Calculated properties

Calculations on TaMnZn (Ama2) with DFT (PBE) yield a volume of the conventional unit cell of 338.6 Å³ and a number of atoms in the cell of 24.
With vdW-DF2, we obtain for Cd2Sn3O8 (C2/m) a volume of the conventional unit cell (26 atoms) of 399.1 Å³.
With r²SCAN+D4, we obtain for LuOBr (P4/nmm) a volume of the conventional unit cell of 118.5 Å³ and a number of atoms in the cell of 6.
Calculations on LaZnAl (C2/m) with r2SCAN meta-GGA yield a volume of the conventional unit cell of 276.8 Å³ and a number of atoms in the cell of 12.
With DFT (PBEsol), we obtain for Mg₃PdAl₃Ge₂ (P6̄2m) a volume of the conventional unit cell of 157.3 Å³ and a number of formula units Z of 1.
Calculations on NiSi (P4/nmm) with r2SCAN meta-GGA yield a volume of the conventional unit cell of 45.41 Å³ and a number of atoms in the cell of 4.
Calculations on VMoNi₈ (P4/m) with SevenNet-0 (machine-learned potential) yield a volume of the conventional unit cell of 113.5 Å³ and a number of atoms in the cell of 10.
Calculations on CaAu₂Al (R3̄m) with DFT (PBEsol) yield a volume of the conventional unit cell (hexagonal axes) of 252.0 Å³ and a number of atoms in the cell of 12.
Calculations on Cd₃Se₂S (Cmc2₁) with DFT (PBEsol) yield a volume of the conventional unit cell (24 atoms) of 649.1 Å³.
With optB88-vdW, we obtain for Al₂CF₂ (P3̄m1) a volume of the conventional unit cell (5 atoms) of 52.54 Å³ and a volume per atom of 10.51 Å³.
With r2SCAN meta-GGA, we obtain for SrHgSbH (P4/nmm) a volume of the conventional unit cell (8 atoms) of 185.4 Å³ and a volume per atom of 23.18 Å³.
Calculations on K8SeO3 (Pm-3m) with DFT (PBE) yield a volume of the conventional unit cell of 320.4 Å³, a number of atoms in the cell of 12 and a volume per atom of 26.70 Å³.
With r2SCAN meta-GGA, we obtain for NiPt₅Cu₄Ga₂ (C2/m) a volume of the conventional unit cell of 321.7 Å³ and a number of formula units Z of 2.
With MEAM (force field), we obtain for CoPd (Pmmn) (remark: doubtful: it relaxed to a cell whose proportions differ from the given one's by over 8%) a volume of the conventional unit cell of 52.18 Å³ and a number of formula units Z of 2.
Calculations on Sr6RhCu5As6 (P-62m) with HSE06 hybrid DFT yield a volume of the conventional unit cell (Z = 1) of 407.9 Å³.
With SevenNet-l3i5+D3(BJ) (machine-learned potential), we obtain for La₂SSe₂ (Cmcm) a volume of the conventional unit cell (20 atoms) of 558.9 Å³.
Calculations on Sn₂Pb₃Si₃ (Amm2) with N12 yield a volume of the conventional unit cell (16 atoms) of 493.2 Å³.
Calculations on AuCu₂Al (P4/mmm) with DFT (PBEsol) yield a volume of the conventional unit cell of 54.05 Å³ and a number of formula units Z of 1.
Calculations on CdGa₄P₄S (R3m) with HSE06 hybrid DFT yield a volume of the conventional unit cell (hexagonal axes) of 638.1 Å³ and a number of atoms in the cell of 30.
Calculations on Ba3InN (Pm-3m) with r²SCAN+rVV10 yield a volume of the conventional unit cell (5 atoms) of 171.9 Å³ and a volume per atom of 34.38 Å³.
With r2SCAN meta-GGA, we obtain for Re₃Ir (I4/mmm) a volume of the conventional unit cell of 116.4 Å³ and a number of atoms in the cell of 8.
With PET-OMat-S+D3(BJ) (machine-learned potential), we obtain for Cs₂InBr₂Cl₃ (Fmm2) a volume of the conventional unit cell of 1224 Å³, a number of atoms in the cell of 32 and a volume per atom of 38.24 Å³.
With r2SCAN meta-GGA, we obtain for LiPdS (Cmme) a volume of the conventional unit cell (Z = 4) of 201.0 Å³.
With r2SCAN meta-GGA, we obtain for Mn2Pd5Zn (Pbam) a volume of the conventional unit cell (Z = 2) of 233.8 Å³ and a volume per atom of 14.61 Å³.
Calculations on RuSn₂ (I4/mcm) with DFT-LDA yield a volume of the conventional unit cell (12 atoms) of 226.7 Å³.
Calculations on Lu₂BN (Cmcm) with DFT (PBE) yield a volume of the conventional unit cell (16 atoms) of 230.6 Å³.
With PET-OMAD-S (machine-learned potential), we obtain for InAl3Sb4 (Pmm2) (remark: doubtful: it relaxed to a cell whose proportions differ from the given one's by over 8%) a volume of the conventional unit cell of 233.1 Å³ and a number of formula units Z of 1.
With SevenNet-l3i5 (machine-learned potential), we obtain for Zr4NiP (P4/mcc) a volume of the conventional unit cell of 224.3 Å³ and a number of atoms in the cell of 12.
Calculations on wurtzite CdTe (P63mc) with DFT (PBEsol) yield a volume of the conventional unit cell (Z = 2) of 137.2 Å³ and a volume per atom of 34.31 Å³.
Calculations on GaAlN₂ (R3m) with DFT (PBEsol) yield a volume of the conventional unit cell (hexagonal axes) of 131.2 Å³ and a number of formula units Z of 3.
With r2SCAN meta-GGA, we obtain for AgGaSi₂As₄ (Pc) a volume of the conventional unit cell (Z = 2) of 357.3 Å³.
Calculations on Tm2Ni6In3 (R-3c) with DFT (PBE) yield a volume of the conventional unit cell (hexagonal axes) of 1092 Å³ and a number of atoms in the cell of 66.